With DFT (r2SCAN), we obtain for BaNd2O4 (space group Pnma) an electric field gradient (EFG) Vzz at barium nuclei of -5.68 ×10²¹ V/m², a Ba quadrupolar asymmetry parameter ηQ of 0.69, a magnitude of e²qQ/h at the Ba site of 32.4 MHz and a maximum barium nuclear quadrupole resonance (NQR) frequency of 17.4 MHz. Calculations on Ca2RhPd (space group P4/mmm) with DFT (r2SCAN) yield an electric field gradient (EFG) Vzz at calcium nuclei of 0.80 ×10²¹ V/m², a Ca quadrupolar asymmetry parameter ηQ of 0.19, a magnitude of e²qQ/h at the Ca site of 0.793 MHz, a maximum calcium nuclear quadrupole resonance (NQR) frequency of 0.169 MHz, an electric field gradient (EFG) Vzz at rhodium nuclei of -0.90 ×10²¹ V/m² and a Rh quadrupolar asymmetry parameter ηQ of 0.00. With r2SCAN+rVV10, we obtain for FrBaPSe4 (space group P21/m) an electric field gradient (EFG) Vzz at phosphorus nuclei of 1.24 ×10²¹ V/m² and a P quadrupolar asymmetry parameter ηQ of 0.39. With DFT (r2SCAN), we obtain for Ta2VW5 (space group I4/mmm) an electric field gradient (EFG) Vzz at tantalum nuclei of -2.72 ×10²¹ V/m², a Ta quadrupolar asymmetry parameter ηQ of 0.13, a magnitude of e²qQ/h at the Ta site of 208 MHz, a maximum tantalum nuclear quadrupole resonance (NQR) frequency of 44.6 MHz, an electric field gradient (EFG) Vzz at vanadium nuclei of 0.58 ×10²¹ V/m² and a V quadrupolar asymmetry parameter ηQ of 0.00.